{"compound": "HfZr3Si8", "space_group": "Cm", "method": "DFT-PBEsol", "volume of the unit cell [Å³]": 388.7, "number of formula units Z": 2}
{"compound": "MgAl2Ge2N4", "space_group": "P-3m1", "method": "r2SCAN+rVV10", "volume of the unit cell (9 atoms) [Å³]": 109.8, "volume per atom [Å³]": 12.20}
{"compound": "Y2Cu2Cd", "space_group": "P4/mbm", "method": "DFT-r2SCAN", "volume of the unit cell (Z = 2) [Å³]": 210.0, "volume per atom [Å³]": 21.00}
{"compound": "CuMn2InTe4", "space_group": "I-42m", "method": "DFT-HSE06", "volume of the unit cell (16 atoms) [Å³]": 503.7}
{"compound": "Cs4Au2PBi", "space_group": "Amm2", "method": "DFT-PBEsol", "volume of the unit cell [Å³]": 609.0, "number of formula units Z": 2}
{"compound": "Al2InP3", "space_group": "P6322", "method": "PET-OMat-S (machine-learned potential)", "volume of the unit cell [Å³]": 217.0, "number of atoms in the cell": 12, "volume per atom [Å³]": 18.08}
{"compound": "Ga4Se3S", "space_group": "P3m1", "method": "optB88-vdW", "volume of the unit cell [Å³]": 202.3, "number of formula units Z": 1}
{"compound": "Cu3AuSn4Sb4", "space_group": "P-43m", "method": "DFT-HSE06", "volume of the unit cell (Z = 1) [Å³]": 288.4, "volume per atom [Å³]": 24.03}
{"compound": "Zr5TiZn3", "space_group": "P63/mcm", "method": "DFT-r2SCAN", "volume of the unit cell [Å³]": 352.3, "number of formula units Z": 2, "volume per atom [Å³]": 19.57}
{"compound": "Bi3O4Br", "space_group": "P4/mmm", "method": "DFT (LDA)", "volume of the unit cell (8 atoms) [Å³]": 137.6, "volume per atom [Å³]": 17.20}
{"compound": "hcp Ni", "space_group": "P63/mmc", "method": "DFT-r2SCAN", "volume of the unit cell [Å³]": 21.07, "number of atoms in the cell": 2}
{"compound": "bcc silver", "method": "DFT (LDA)", "volume of the unit cell [Å³]": 32.49, "number of atoms in the cell": 2}
{"compound": "Heusler Pd2TiSn", "method": "RPBE", "volume of the unit cell [Å³]": 277.4, "number of atoms in the cell": 16}
{"compound": "Ga2AlBP4", "space_group": "P3m1", "method": "vdW-DF3-opt1", "volume of the unit cell (8 atoms) [Å³]": 145.0, "volume per atom [Å³]": 18.13}
{"compound": "KMn2F7", "space_group": "Cmmm", "method": "DFT-PBEsol", "volume of the unit cell [Å³]": 264.1, "number of atoms in the cell": 20}
{"compound": "cuprite (copper(I) oxide)", "method": "SevenNet-0 (machine-learned potential)", "volume of the unit cell [Å³]": 78.49, "number of atoms in the cell": 6}
{"compound": "Rh8IrAg3Zn12", "space_group": "I4/mmm", "method": "DFT-r2SCAN", "volume of the unit cell [Å³]": 657.1, "number of formula units Z": 2}
{"compound": "Mg2SbN3", "space_group": "C2/c", "method": "DFT-r2SCAN", "volume of the unit cell (Z = 4) [Å³]": 254.9}
{"compound": "AuSbSe2", "space_group": "P3m1", "method": "DFT-PBEsol", "volume of the unit cell [Å³]": 114.0, "number of atoms in the cell": 4, "volume per atom [Å³]": 28.50}
{"compound": "alpha-uranium disilicide", "method": "DFT-PBEsol", "volume of the unit cell (12 atoms) [Å³]": 207.1}
{"compound": "ordered Nb0.5Ta0.5C", "space_group": "P4/mmm", "method": "DFT-r2SCAN", "volume of the unit cell (4 atoms) [Å³]": 45.17}
{"compound": "praseodymium aluminate (PrAlO3)", "space_group": "R-3c", "method": "DFT-HSE06", "volume of the unit cell (hexagonal axes) [Å³]": 320.7, "number of formula units Z": 6, "volume per atom [Å³]": 10.69}
{"compound": "NbW10Mo3As", "space_group": "P4/nmm", "method": "DFT-r2SCAN", "volume of the unit cell (30 atoms) [Å³]": 480.3, "volume per atom [Å³]": 16.01}
{"compound": "alpha-sodium antimony disulfide", "method": "DFT-PBEsol", "volume of the unit cell [Å³]": 371.7, "number of atoms in the cell": 16, "volume per atom [Å³]": 23.23}
{"compound": "Ca2ZnAl3", "space_group": "R-3m", "method": "DFT-r2SCAN", "volume of the unit cell (hexagonal axes) [Å³]": 373.4, "number of atoms in the cell": 18}
{"compound": "ordered Cd0.75Hg0.25Se0.25S0.75", "space_group": "Amm2", "method": "MS2", "volume of the unit cell (16 atoms) [Å³]": 422.0, "volume per atom [Å³]": 26.37}
{"compound": "A15 V3Sn", "space_group": "Pm-3n", "method": "HISS", "volume of the unit cell (Z = 2) [Å³]": 117.0, "volume per atom [Å³]": 14.63}
{"compound": "Ag3RhHfO5", "space_group": "Cmcm", "method": "DFT-r2SCAN", "volume of the unit cell (Z = 4) [Å³]": 522.4}
{"compound": "BaCdTi2O6", "space_group": "Pmc21", "method": "DFT-r2SCAN", "volume of the unit cell (Z = 2) [Å³]": 246.0}
{"compound": "MgPdWO6", "space_group": "P312", "method": "DFT-r2SCAN", "volume of the unit cell [Å³]": 100.1, "number of atoms in the cell": 9}
{"compound": "FeNbF6", "space_group": "Fm-3m", "method": "DFT-PBEsol", "volume of the unit cell [Å³]": 509.6, "number of atoms in the cell": 32, "volume per atom [Å³]": 15.93}
{"compound": "Mg3Au2In", "space_group": "P4/mmm", "method": "DFT-r2SCAN", "volume of the unit cell [Å³]": 116.0, "number of atoms in the cell": 6}